Simulation summary

1. Ca3LiSn3 (space group C2/m): r2SCAN+rVV10 total spin moment 0.00 μB per formula unit
2. cubic perovskite O3SrTc: r2SCAN meta-GGA total spin moment 0.00 μB per formula unit
3. Rb2CaSiO4 (space group Pmn21): GGA-PBEsol total spin moment 0.00 μB per formula unit
4. TlIn5S8 (space group C2/m): r2SCAN+rVV10 total spin moment 0.00 μB per formula unit
5. Fe4O11Sr4 (space group C2/m): r2SCAN+U total spin moment 0.00 μB per formula unit
6. MoS5Se3Ti2Zr (space group Cm): r2SCAN meta-GGA (remark: another spin order may be lower) total spin moment 2.03 μB per formula unit
7. Fe3MgO10P2 (space group C2): r2SCAN+U total spin moment 0.00 μB per formula unit
8. Fe2Sn (space group P-3m1): GGA-PBEsol (remark: another spin order may be lower) total spin moment 4.52 μB per formula unit
9. cotunnite-type CaH2 (space group Pnma): r2SCAN+rVV10 total spin moment 0.00 μB per formula unit
10. Mo2Nb2O12RbTl (space group R3m): r2SCAN meta-GGA total spin moment 0.00 μB per formula unit
11. NiSbO2 (space group C2221): r2SCAN meta-GGA (remark: other calculations of this phase find no net moment) total spin moment 1.03 μB per formula unit
12. Co5Ru3 (space group P-6m2): PW91 (remark: another spin order may be lower) total spin moment 8.24 μB per formula unit
13. K2Te3V (space group P-1): r2SCAN+rVV10 total spin moment 0.00 μB per formula unit
14. CoCuNi (space group Imm2): PW91 (remark: another spin order may be lower) total spin moment 2.22 μB per formula unit
15. Sc4FeAu9Si7 (space group P-6): GGA-PBE (remark: another spin order may be lower) total spin moment 3.42 μB per formula unit
16. CaNiO2 (space group P4/mmm): LDA (VWN) (remark: doubtful) total spin moment 0.43 μB per formula unit
17. Ge2HfN4 (space group P4122): r2SCAN meta-GGA total spin moment 0.00 μB per formula unit
18. Cu3Ni2O6Sb (space group C2/m): r2SCAN+U total spin moment 0.00 μB per formula unit
19. FeNb3 (space group P4/mmm): OFR2 (remark: another spin order may be lower) total spin moment 0.51 μB per formula unit
20. VZr2N3 (space group I4/mmm): DFT-LDA (remark: not the ground state) total spin moment 0.00 μB per formula unit
21. HfMg6N2 (space group P-3m1): r2SCAN meta-GGA total spin moment 0.00 μB per formula unit
22. Bi4PdSe6 (space group R-3m): rev-vdW-DF2 total spin moment 0.00 μB per formula unit
23. CrFe5Pd4 (space group Cmmm): r2SCAN meta-GGA (remark: doubtful; another spin order may be lower) total spin moment 12.36 μB per formula unit
24. TaVO4 (space group Cmmm): GGA-PBE (remark: other calculations of this phase find no net moment) total spin moment 1.99 μB per formula unit